Computed values

At the DFT (r2SCAN) level, AgPt3Y4 (Pm) shows a bare intraband plasma frequency ħω_p of 3.49 eV, a smallest principal Drude plasma energy ħω_p of 2.83 eV, an energy of the lowest plasmon mode of 12.18 eV, a LSPR quality factor −ε′/ε″ (λ = 633 nm) of 0.12, an αs (opaque sample) of 43 % and a light transmittance τv of a 10 nm layer of 36 %.
According to DFT (r2SCAN), a random alloy of B0.933Ni0.067As (F-43m) has a mean nearest-neighbor B–As bond distance of 2.08 Å and a mean nearest-neighbor Ni–As bond distance of 2.22 Å.